According to r2SCAN+rVV10, Pt2IrO6 [C2/m] (at 600 K) has a lattice thermal conductivity of 46 W/m·K, a lattice contribution to thermal conductivity in the isotopically pure limit of 46 W/m·K, a phonon thermal conductivity κ<sub>ph</sub> in grains of size 100 nm of 28 W/m·K, a lattice thermal diffusivity α<sub>L</sub> of 14 mm²/s, a ρc_v of 3.22 MJ/(m³ K) and a mode-heat-capacity-weighted average anharmonic linewidth as a percentage of frequency of 0.67.
According to r2SCAN, Zn<sub>2</sub>MnS<sub>3</sub> [Cc] (absolute temperature 300 K) has a lattice thermal conductivity of 22 W/m·K, a lattice contribution to thermal conductivity in the isotopically pure limit of 23 W/m·K, a phonon thermal conductivity κ<sub>ph</sub> in grains of size 100 nm of 7.5 W/m·K, a lattice thermal diffusivity α<sub>L</sub> of 12 mm²/s, a ρc_v of 1.86 MJ/(m³ K) and a mode-heat-capacity-weighted average anharmonic linewidth as a percentage of frequency of 1.8.